{"compound": "La2AsSb", "space_group": "Imma", "method": "DFT-PBEsol", "unit-cell volume (32 atoms) [Å³]": 993.0, "volume per atom [Å³]": 31.03}
{"compound": "La4MgW8O27", "space_group": "P-3c1", "method": "r2SCANh", "unit-cell volume (Z = 2) [Å³]": 1048}
{"compound": "Zr2VB2", "space_group": "P4/mbm", "method": "DFT-r2SCAN", "unit-cell volume [Å³]": 137.8, "number of atoms in the cell": 10, "volume per atom [Å³]": 13.78}
{"compound": "Li2HgSnSSe3", "space_group": "Cm", "method": "PET-OMAD-S (machine-learned potential)", "unit-cell volume (16 atoms) [Å³]": 396.1}
{"compound": "ordered Mg0.2Cd0.4Hg0.4Se", "space_group": "R3m", "method": "DFT-r2SCAN", "unit-cell volume (hexagonal axes) [Å³]": 858.1, "number of atoms in the cell": 30}
{"compound": "W2Te3O15", "space_group": "R-3c", "method": "DFT-r2SCAN", "unit-cell volume (hexagonal axes, Z = 6) [Å³]": 1439}
{"compound": "CaGeCO", "space_group": "R3m", "method": "SevenNet-0 (machine-learned potential)", "remark": "doubtful: it relaxed to a cell whose proportions differ from the given one's by over 8%", "unit-cell volume (hexagonal axes) [Å³]": 207.3, "number of formula units Z": 3}
{"compound": "In3AlTe6", "space_group": "R3", "method": "DFT-HSE06", "unit-cell volume (hexagonal axes) [Å³]": 924.3, "number of formula units Z": 3}
{"compound": "Mg3HfZr2Ni3", "space_group": "Amm2", "method": "DFT-r2SCAN", "unit-cell volume (Z = 2) [Å³]": 307.6}
{"compound": "Sr3ZnIn2", "space_group": "P4/mmm", "method": "DFT-HSE06", "unit-cell volume [Å³]": 197.4, "number of formula units Z": 1}
{"compound": "BaCuB2O5", "space_group": "C2", "method": "B3LYP", "unit-cell volume (Z = 2) [Å³]": 247.5}
{"compound": "Ca2PdPtIn", "space_group": "C2", "method": "DFT-PBEsol", "unit-cell volume [Å³]": 443.9, "number of formula units Z": 4, "volume per atom [Å³]": 22.19}
{"compound": "Ba2SnPbO6", "space_group": "P4/mmm", "method": "DFT-r2SCAN", "unit-cell volume [Å³]": 149.4, "number of formula units Z": 1}
{"compound": "willemite-II Si3N4", "space_group": "I-43d", "method": "PET-OMat-S (machine-learned potential)", "unit-cell volume (28 atoms) [Å³]": 273.4}
{"compound": "1T-TiSe2", "method": "rev-vdW-DF2", "unit-cell volume [Å³]": 64.19, "number of formula units Z": 1}
{"compound": "H8PNF2", "space_group": "F-43m", "method": "DFT-PBEsol", "unit-cell volume (48 atoms) [Å³]": 357.3}
{"compound": "Hf3Pd2Pb3", "space_group": "P-62m", "method": "DFT-r2SCAN", "unit-cell volume [Å³]": 169.6, "number of atoms in the cell": 8}
{"compound": "YInGa2O6", "space_group": "R3", "method": "DFT-PBEsol", "unit-cell volume (hexagonal axes, 30 atoms) [Å³]": 347.1, "volume per atom [Å³]": 11.57}
{"compound": "Sr4HfTiZr2O12", "space_group": "P4/m", "method": "PBEsol+U", "unit-cell volume [Å³]": 265.4, "number of formula units Z": 1}
{"compound": "ordered ZnHf0.5Zr0.5O3", "space_group": "P4/mmm", "method": "DFT-PBE", "unit-cell volume [Å³]": 138.4, "number of atoms in the cell": 10}
{"compound": "ordered PbHf0.5Ti0.5O3", "space_group": "R3m", "method": "DFT-PBE", "unit-cell volume (hexagonal axes, 30 atoms) [Å³]": 409.0}
{"compound": "ordered AgTe0.5S0.5", "space_group": "P21/c", "method": "DFT-PBE", "unit-cell volume [Å³]": 401.3, "number of atoms in the cell": 16, "volume per atom [Å³]": 25.08}
{"compound": "CaSrMgMoO6", "space_group": "F-43m", "method": "MS0", "unit-cell volume [Å³]": 483.9, "number of formula units Z": 4}
{"compound": "Ta3MoGeP3", "space_group": "Amm2", "method": "r2SCAN+D3(BJ)-ATM", "unit-cell volume [Å³]": 251.4, "number of formula units Z": 2, "volume per atom [Å³]": 15.71}